compound & symmetry & system & theory & remark & result \\
\hline
RhCo₄ & No. 87 & - & PBEsol & - & electronic density of states near the Fermi level (within about 0.4 eV) 1.336 states/eV per atom; spin polarization P close to the Fermi level -36.90 %; maximum atom-resolved spin moment 1.702 Bohr magnetons \\
ordered Ge₀.₂₅Si₀.₇₅ & No. 115 & substitutional Al impurity at the Ge site & r2SCAN with HSE06 band edges & - & (0/-) CTL above the VBM 0.03 eV; (0/-) CTL below the CBM 0.90 eV \\
WSTe/platinum diselenide heterobilayer & - & - & r2SCAN+rVV10 with HSE06 band edges & - & conduction band discontinuity ΔE_c (positive if higher in the top layer) 0.952 eV \\
Ag₂MgO₄ & No. 88 & - & r2SCAN & has imaginary modes & ion-clamped dielectric constant 8.56; refr. index 2.92; optical birefringence 0.535; normal-incidence reflectance below the band gap 0.241; optical polarizability 13.6 Å³ per formula unit; highest polar longitudinal optical phonon frequency 650 cm^-1 \\
Sr2Zn2O2TeSe & P3m1 & electrons & r2SCAN + SOC & - & S at carrier concentration 1e+18 cm⁻³ and T = 300 K -322 μV/K; S at carrier concentration 1e+19 cm⁻³ and T = 300 K -145 μV/K; S at carrier concentration 1e+20 cm⁻³ and T = 300 K -43 μV/K \\
Ge₃Sb₂O₉ & No. 176 & p-type conduction & r2SCAN + SOC & - & S at carrier concentration 1e+18 cm⁻³ and T = 300 K 554 μV/K; S at carrier concentration 1e+19 cm⁻³ and T = 300 K 357 μV/K; S at carrier concentration 1e+20 cm⁻³ and T = 300 K 173 μV/K; S at carrier concentration 1e+21 cm⁻³ and T = 300 K 55 μV/K \\
CoPd2Au & P4/mmm & - & r2SCAN & - & energy above the convex hull 33 meV per atom; cohesive energy 4.12 eV per atom; volumetric mass density 13.22 g/cc; spin-orbit-corrected formation energy per atom -0.035 eV per atom \\
YbMo6S8 & R-3 & (11-20) surface & r2SCAN & on (11−20), C next to Mo, H to S & E_ads(dissociated CH₄, adjacent fragments, r2SCAN) 1.11 eV \\